{"compound": "C₆H₄F₃N", "space_group": "#19", "method": "r2SCAN+rVV10", "NN H–N separation [Å]": 1.01, "NN C–H separation [Å]": 1.08, "NN C–F separation [Å]": 1.35, "NN C–N separation [Å]": 1.38}
{"compound": "RbKCl2F2", "space_group": "I4mm", "method": "r²SCAN", "dNN(Cl–Cl) [Å]": 2.09, "NN Cl–F separation [Å]": 2.31, "NN K–F separation [Å]": 2.58, "NN Rb–F separation [Å]": 2.77}
{"compound": "VFe2Al5", "space_group": "I4/mmm", "method": "r²SCAN", "NN Fe–Al separation [Å]": 2.60, "NN V–Al separation [Å]": 2.66}
{"compound": "LaFeSi2", "space_group": "P-1", "method": "r²SCAN", "NN Fe–Si separation [Å]": 2.35, "NN La–Si separation [Å]": 3.06}
{"compound": "BaMgAu2Sn", "space_group": "I-4m2", "method": "r²SCAN", "NN Au–Sn separation [Å]": 2.79, "NN Mg–Au separation [Å]": 2.79, "NN Ba–Au separation [Å]": 3.57}
{"compound": "VPt₆Al", "space_group": "#123", "method": "r²SCAN", "dNN(Pt–Pt) [Å]": 2.74, "NN V–Pt separation [Å]": 2.74, "NN Pt–Al separation [Å]": 2.75}
{"compound": "KTlWS₄", "space_group": "#11", "method": "r2SCAN+rVV10", "NN W–S separation [Å]": 2.19, "NN K–S separation [Å]": 3.13, "NN Tl–S separation [Å]": 3.22}
{"compound": "ThBe₁₃", "space_group": "#226", "method": "r²SCAN", "dNN(Be–Be) [Å]": 2.15, "NN Th–Be separation [Å]": 3.05}
{"compound": "GdCoAl₅", "space_group": "#123", "method": "r²SCAN", "NN Co–Al separation [Å]": 2.46, "NN Gd–Al separation [Å]": 2.96}
{"compound": "Zn₂OsCl₈", "space_group": "#2", "method": "r2SCAN+rVV10", "NN Os–Cl separation [Å]": 2.31, "NN Zn–Cl separation [Å]": 2.31}
{"compound": "CsRb₂PuCl₅", "space_group": "#71", "method": "r2SCAN+rVV10", "NN Pu–Cl separation [Å]": 2.71, "NN Rb–Cl separation [Å]": 3.20, "NN Cs–Cl separation [Å]": 3.81}
{"compound": "Ba2GaNbO6", "space_group": "R-3m", "method": "r²SCAN", "NN Ga–O separation [Å]": 1.93, "NN Nb–O separation [Å]": 1.98, "NN Ba–O separation [Å]": 2.74}